* Co2CuIn (P4/mmm): r2SCAN+rVV10 cell volume 53.47 Å³, number of atoms in the cell 4, volume per atom 13.37 Å³
* Cu4SiP10 (R3m): DFT-PBEsol cell volume (hexagonal axes, Z = 3) 732.7 Å³, volume per atom 16.28 Å³
* In2PbI5Cl (P1): DFT-PBEsol cell volume 348.3 Å³, number of atoms in the cell 9, volume per atom 38.70 Å³
* Zn12ThSi5O24 (P1): r2SCANh cell volume (42 atoms) 536.8 Å³
* In4SeS (Amm2): DFT-PBEsol cell volume 299.4 Å³, number of formula units Z 2
* NaAg3HfTe4 (P-43m): DFT (LDA) cell volume (9 atoms) 272.1 Å³, volume per atom 30.24 Å³
* alpha-titanium: DFT-r2SCAN cell volume 34.60 Å³, number of atoms in the cell 2
* Ta2TiWCo8 (P-4m2): DFT-r2SCAN cell volume (Z = 1) 151.2 Å³, volume per atom 12.60 Å³
* ZnIn2Se4 (I-4): r2SCAN+rVV10 cell volume (Z = 2) 375.8 Å³
* LiFe3AlSi3N8 (P-4): DFT-r2SCAN cell volume (Z = 1) 164.3 Å³, volume per atom 10.27 Å³
* Rh2WO6 (P42/mnm): HSEsol cell volume (Z = 2) 187.7 Å³
* CaF2-type nickel disilicide: DFT-PBE cell volume 162.1 Å³, number of atoms in the cell 12
* Na2SnGeBr6 (R3): DFT-PBEsol cell volume (hexagonal axes) 921.0 Å³, number of formula units Z 3
* Ca2BiTaO6 (P4/mmm): DFT-r2SCAN cell volume 148.6 Å³, number of atoms in the cell 10, volume per atom 14.86 Å³
* C7Si5 (C2): DFT-r2SCAN cell volume (24 atoms) 234.5 Å³
* Pb4HgS5 (I-4m2): TPSS cell volume (20 atoms) 692.8 Å³